DFT results

crystal  space group  theory  result
SrCaAuGa  R3m  r²SCAN+rVV10  unit cell volume (hexagonal axes) 384.1 Å³; number of formula units Z 3; volume per atom 32.01 Å³
CdSn₅O₆ (cadmium tin oxide)  Pmm2  PBE+D3(BJ)  unit cell volume (Z = 1) 205.5 Å³
Rh-Cd compound RhCd₂  P4/mmm  GGA-PBEsol  unit cell volume 61.17 Å³; number of atoms in the cell 3
Ni  Fm-3m  r²SCAN+rVV10  unit cell volume 41.69 Å³; number of atoms in the cell 4
Pt-Ni-Al compound PtNi₂Al₃  P4/mmm  GAM  unit cell volume 77.70 Å³; number of formula units Z 1
Al₃AsO₆  R3̄  r²SCAN+rVV10  unit cell volume (hexagonal axes, 60 atoms) 625.2 Å³; volume per atom 10.42 Å³
Cs2LiInCl6  Fm-3m  vdW-DF-cx  unit cell volume (Z = 4) 1087 Å³
Th₃Sn₂Se₈ (thorium tin selenide)  R3̄m  r²SCAN+rVV10  unit cell volume (hexagonal axes, Z = 3) 1379 Å³
Zr₄TaNbN₆ (zirconium tantalum niobium nitride)  R3m  r²SCAN  unit cell volume (hexagonal axes) 415.1 Å³; number of formula units Z 3
Na2S  P63/mmc  LDA  unit cell volume 114.1 Å³; number of formula units Z 2
GeTiO₄  Cmmm  GGA-PBE  unit cell volume 123.0 Å³; number of atoms in the cell 12
AlB2-type yttrium diboride  -  LAK  unit cell volume (Z = 1) 36.97 Å³